PbFeIn2O6 (space group R3)
functional: r²SCAN+U
atomic volume: 13 Å³ per atom